First-principles data

crystal & symmetry & theory & result \\
\hline
GdFe$_6$Ga$_6$ & Immm & DFT (r2SCAN) & mean Bader charge (Gd) 1.44 e; mean Bader charge (Fe) -0.08 e; mean Bader charge (Ga) -0.16 e \\
K$_4$SnTe$_2$Se$_2$ & Pnma & r2SCAN+rVV10 & mean Bader charge (K) 0.81 e; mean Bader charge (Sn) 1.00 e; mean Bader charge (Te) -1.05 e; mean Bader charge (Se) -1.06 e \\
Ba$_4$PbF$_{10}$ & I4/mmm & DFT (r2SCAN) & mean Bader charge (Ba) 1.72 e; mean Bader charge (Pb) 1.62 e; mean Bader charge (F) -0.85 e \\
Gd$_4$Zn$_3$Si$_5$ & Pmm2 & DFT (r2SCAN) & mean Bader charge (Gd) 1.50 e; mean Bader charge (Zn) -0.48 e; mean Bader charge (Si) -0.91 e \\